Na3Li4Ca4Bi5 (No. 82) | DFT (r2SCAN) | total magnetic moment 0.00 μB/formula unit
Cu2HgRuSe4 (No. 10) | r²SCAN+rVV10 | total magnetic moment 0.00 μB/formula unit
CuCoSe2 (No. 160) | r²SCAN+rVV10 | total magnetic moment 0.00 μB/formula unit
HfZrC2 (No. 166) | DFT (r2SCAN) | total magnetic moment 0.00 μB/formula unit
MnFe2V3O12 (No. 9) | r²SCAN+U | total magnetic moment 0.00 μB/formula unit
Pd3CuGa4 (R3) | DFT (r2SCAN) | total magnetic moment 0.00 μB/formula unit
V3MnO4F4 (No. 40) | PBE+U (remark: another spin order may be lower) | total magnetic moment 10.00 μB/formula unit
Cs4IrO4 (C2/m) | hybrid DFT (HSE06) (remark: other calculations of this phase find no net moment) | total magnetic moment 3.00 μB/formula unit
Zn7BeTeSe7 (No. 160) | DFT (r2SCAN) | total magnetic moment 0.00 μB/formula unit
ScMnGa2 (No. 63) | DFT (r2SCAN) | total magnetic moment 3.18 μB/formula unit
PaCo2 (No. 141) | DFT (r2SCAN) | total magnetic moment 0.92 μB/formula unit
VBe16Sn7Ge8As32 (No. 81) | DFT (r2SCAN) | total magnetic moment 0.00 μB/formula unit